YIrAl in Pnma, (001) surface, ending in Y over Ir by r2SCAN meta-GGA -> change in distance of the outermost Y atoms from the slab midplane on relaxation -0.04 Å
Zr$_{3}$Sn$_{2}$Se$_{8}$ in No. 12, selenium-on-tin antisite defect, at the allowed chemical potentials that minimize its formation energy by r2SCAN+rVV10 with HSE06 band edges (remark: further charges may be stable) -> formation energy (charge +2, Fermi level at VBM) 1.82 eV, formation energy (charge +1, Fermi level at VBM) 1.54 eV, formation energy (charge 0, Fermi level at VBM) 1.18 eV
CeCI in No. 12 by r2SCAN+rVV10 -> Ce-projected spin moment magnitude from a calculation with spin-orbit coupling 0.73 Bohr magnetons
Al$_{4}$NPAs$_{2}$ in No. 111, (001) in-plane biaxial strain of +2%, no out-of-plane cell relaxation by DFT (PBEsol) -> softest optical mode frequency at q = 0 (negative if unstable) 107.8 1/cm
ScRu2Ga in P4/mmm by r2SCAN meta-GGA -> mean interband ε″ (800–2500 nm) 16
Sr$_{8}$V$_{6}$O$_{19}$ in No. 5 by r2SCAN+U and HSE06 -> vibrational frequency with the highest IR intensity 378 1/cm, infrared intensity I$_{IR}$ of the strongest IR-active phonon 3329 km/mol, sum of IR intensities 40514 km/mol, maximum polar-mode LO frequency ω$_{LO}$ 879 1/cm
Pb2ZrTiO6 in P4mm by r2SCAN meta-GGA -> volume 13.8 Å³/atom
K$_{3}$Bi$_{3}$NpSe$_{8}$ in No. 166 by r2SCAN+rVV10 -> energy above the convex hull 10 meV per atom, E$_{coh}$ 3.52 eV per atom, density ρ 5.63 g/cc